DFT results

| Compound | Symmetry | System | Method | Remark | Result |
|---|---|---|---|---|---|
| Ba₅Dy₈Zn₄O₂₁ | I4/m | - | r2SCAN | - | bulk over shear modulus 2.14; longitudinal sound speed 5.23 km/s; transverse sound speed 2.80 km/s; mean sound speed 3.13 km/s; Debye temperature 385 K; minimum lattice thermal conductivity 1.0 W/(m K) |
| In₂WO₄ | P3̄m1 | W 4f7/2 | r2SCAN+U | - | binding energy from the valence band top 34.36 eV |
| Sr2RuN2 | I4/mmm | - | LDA | doubtful: it includes the strain energy of another functional's geometry | formation energy -0.64 eV/atom |
| Zr₆N₂O | P3̄1m | - | PBEsol | - | lowest optical phonon at the zone centre (negative if imaginary) 133.3 cm⁻¹; resistivity from phonons at 300 K (in the basal plane) 82.08 μΩ cm; resistivity from phonons at 300 K (along c) 50.74 μΩ cm; electron-phonon coupling constant λ 0.664; electrons' mean free path at 300 K 2.205 nm |
| InGaPSb | Cm | neutral In vacancy (next to 1 P and 3 Sb), 36-atom cell, from the pure elements | r2SCAN | - | formation energy 2.28 eV |
| RuSi₄P₄ | P1 | - | r2SCAN + spin-orbit coupling | - | valence spin splitting 0.00 meV; valence spin splitting coefficient α 0.06 eV Å; conduction spin splitting 12 meV |
| SrGa2Al2O7 | C2/c | random alloy | r2SCAN | - | mixing energy 3.0 meV/atom; interaction parameter 0.036 eV per shared site; density 3.98 g/cm³; volume above Vegard's law 0.0 % |
| Pt₅Al₂O₄ | P3m1 | - | r2SCAN | - | volume 11.9 Å³/atom |
| Sr₂NiPt₃Ga₄ | P4̄m2 | - | r2SCAN | - | mean Bader charge (Sr) 1.43 e; mean Bader charge (Ni) -0.30 e; mean Bader charge (Pt) -1.37 e; mean Bader charge (Ga) 0.39 e |
| Sr₈Bi₅Se | I4̄ | - | r2SCAN+rVV10 | - | shear modulus 17.1 GPa; Young's modulus 43.7 GPa; Poisson ratio 0.28; density 6.06 g/cm³; hydrostatic bulk modulus 33.0 GPa; universal anisotropy index 0.80 |
| Hg₆BeS₂Se₅ | R3m | - | r2SCAN | - | formation energy -0.28 eV/atom |
| CrRh3 | Pm-3m | +2.4% uniaxial strain along [111] | LDA | - | net magnetic moment 0.30 μB/atom |
| Cs3Mn3InAsF9 | C222 | - | HSE06 | - | net magnetic moment 0.00 μB/atom |
| Ag₂Au | I4/mmm | same cell size and shape as Pd₂Au | PET-OMat-S (machine-learned potential) | - | lowest optical phonon at the zone centre (negative if imaginary) 95.34 cm⁻¹ |
| Cs₂KAs | P6₃/mmc | - | r2SCAN+rVV10 shifted to the HSE06 gap | - | calculated onset above band gap 0.40 eV; onset of direct absorption at 10 per μm 1.62 eV; direct absorption at 589 nm 54 per μm; efficiency of an ideal solar cell 0.5 μm thick by direct absorption 15.9 % |
| HfZrAu | I4mm | - | r2SCAN | - | absorption of a small sphere in water (400 to 700 nm) 13 μm²/μm³; absorption of a small sphere in water (700 to 1350 nm) 4.7 μm²/μm³ |
| Ir(111) in contact with tetragonal zirconia-structured HfO₂(001) | - | - | r2SCAN+rVV10 | this method failed a lab check: a work of adhesion's change between two substrates | work of separation 1.29 J/m²; work of adhesion (at most twice the metal's surface energy) 1.29 J/m²; contact angle 124 degrees |
| WSi₂As₂P₂ | R3m | temperature: 300 | r2SCAN+rVV10 | - | lattice thermal conductivity along c at 300 K by the Boltzmann equation in r2SCAN 5.38 W/(m K) |
| ScSn2 | I41/amd | - | r2SCAN | - | highest phonon frequency 222 cm-1; mean phonon frequency 127 cm-1; Debye temperature of the mean phonon frequency 244 K; widest phonon gap 8 cm-1; zero point energy 23.7 meV/atom; isochoric specific heat at 298 K 0.256 J/(g K) |
| Co-Cu-Nb-Ti-Zr metallic glass (14.2 at.% Cu, 14.2 at.% Nb, 14.2 at.% Ti and 14.2 at.% Zr, balance Co) | - | - | r2SCAN | a learned potential made the glass | harmonic heat capacity (500 K) 0.361 J/(g K); harmonic heat capacity (600 K) 0.364 J/(g K) |
| SrPdO3 | Cmcm | - | r2SCAN | - | mean on site force constant (Sr) 148 N/m; mean on site force constant (Pd) 497 N/m; mean on site force constant (O) 190 N/m |
| GeSe (germanium selenide) | Imm2 | - | r2SCAN+rVV10 | - | electrons per atom (filled shells, Ge 4s) 1.8; band centre from the valence band top (filled shells, Ge 4s) -6.96 eV; electrons per atom (filled shells, Ge 4p) 2.0; electrons per atom (filled shells, Se 4p) 4.3; band centre from the valence band top (filled shells, Se 4p) -3.17 eV |
| InAs0.6875P0.3125/InAs0.3125P0.6875 on InAs0.6875P0.3125(110) | - | - | HSE06 + spin-orbit coupling | - | electron barrier from the first layer into the second 0.107 eV; hole barrier from the first layer into the second 0.126 eV; calculated first layer's gap 0.606 eV; calculated second layer's gap 0.839 eV |
| a-Al₂MgO₄ | - | O monovacancy (V_O), site-averaged, EF at the VBM, chemical potential referenced to molecular O₂ | r2SCAN | the same calculation in HSE06 failed its lab check; a learned potential made the glass | formation energy (charge +2) 0.86 eV; formation energy (charge +1) 3.86 eV; formation energy (charge 0) 6.42 eV; formation energy (charge -1) 10.96 eV; formation energy (charge -2) 15.24 eV |